DFT results

According to GGA-PBEsol, Pt₂Ni₂GeTi [P4mm, tetragonal] has a cell volume of 82.78 Å³, a number of atoms in the cell of 6 and a volume per atom of 13.80 Å³.
At the SevenNet-l3i5 (machine-learned potential) level, HgSn2ZnSe4 [C2/m] (remark: doubtful: it relaxed to a cell whose proportions differ from the given one's by over 8%) shows a volume of the unit cell of 420.2 Å³ and a number of formula units Z of 2.
According to r²SCAN, Ca₁₀MgCd intermetallic [I4/mmm, tetragonal] has a unit cell volume of 926.3 Å³ and a number of atoms in the cell of 24.
According to GGA-PBEsol, Pd₃Ni₃CuAu₂In₃ [P-1, triclinic] has a cell volume of 178.1 Å³ and a number of formula units Z of 1.
At the HSE06 level, C₅₃O [F-43m, cubic] shows a conventional cell volume (Z = 4) of 1218 Å³.
At the GGA-PBEsol level, Ba3PbS4 [P4/mmm] shows a unit cell volume of 243.6 Å³ and a number of atoms in the cell of 8.
According to r2SCAN+rVV10, CaYAgTe₃ (calcium yttrium silver telluride) [P2₁/m, monoclinic] has a cell volume V (12 atoms) of 356.8 Å³ and a volume per atom of 29.73 Å³.
At the PET-OMat-S (machine-learned potential) level, MgIrSn₂ intermetallic [Cmcm, orthorhombic] shows a unit-cell volume (16 atoms) of 334.4 Å³ and a volume per atom of 20.90 Å³.
According to r²SCAN, HfTaMo2 [Fm-3m] has a cell volume (Z = 4) of 276.8 Å³.
According to HSE06, Ba4SiGeO8 [Pmn21] has a volume of the unit cell (28 atoms) of 462.5 Å³ and a volume per atom of 16.52 Å³.
According to r²SCAN, Ba₃CaTi₂O₈ (barium calcium titanium oxide) [P-3m1, trigonal] has a cell volume V of 233.5 Å³ and a number of atoms in the cell of 14.
According to HSE06+D3(BJ), InSe [C2/m] has a unit cell volume of 226.6 Å³ and a number of atoms in the cell of 8.
At the r²SCAN level, Th₂MoC₂ (thorium molybdenum carbide) [C2/m, monoclinic] shows a cell volume (Z = 4) of 374.6 Å³.
At the r2SCAN+D3(BJ)-ATM level, CdSiF6 [R-3] shows a unit cell volume (hexagonal axes, Z = 3) of 288.8 Å³.
At the r²SCAN level, MgCuZn intermetallic [Imma, orthorhombic] shows a unit cell volume (12 atoms) of 178.2 Å³ and a volume per atom of 14.85 Å³.
At the PET-OMAD-S (machine-learned potential) level, γ-molybdenum monocarbide [P-6m2, hexagonal] shows a unit-cell volume (Z = 1) of 20.32 Å³ and a volume per atom of 10.16 Å³.
According to GGA-PBEsol, Sc2OsCu [P4/mmm] has a cell volume V (4 atoms) of 65.61 Å³ and a volume per atom of 16.40 Å³.
According to r²SCAN, Ni4In2Sn5Bi [P-42m] has a volume of the conventional unit cell of 245.2 Å³ and a number of atoms in the cell of 12.
According to r²SCAN, Th₂Al intermetallic [I4/mcm, tetragonal] has a cell volume of 338.6 Å³ and a number of formula units Z of 4.
According to HISS, PbF₂ (lead(II) fluoride) [P4/nmm, tetragonal] has a unit cell volume (Z = 2) of 93.86 Å³ and a volume per atom of 15.64 Å³.
According to GGA-PBEsol, V₃Fe intermetallic [Pm-3n, cubic] has a unit cell volume of 96.64 Å³ and a number of atoms in the cell of 8.
At the r²SCAN level, Ba₂Si₃Te₂O₁₂ [Fdd2, orthorhombic] shows a conventional cell volume (Z = 8) of 2248 Å³ and a volume per atom of 14.79 Å³.
According to r²SCAN, Li₅BiO (lithium bismuth oxide) [Cmme, orthorhombic] has a volume of the conventional unit cell (Z = 4) of 431.5 Å³.
According to GGA-PBEsol, TiNb₃Co₄Cu₂ intermetallic [Amm2, orthorhombic] has a conventional cell volume of 268.3 Å³, a number of formula units Z of 2 and a volume per atom of 13.42 Å³.